Simulation summary

RhIrGa2 (Fm-3m); r2SCAN; states at the Fermi level 0.39 per eV per atom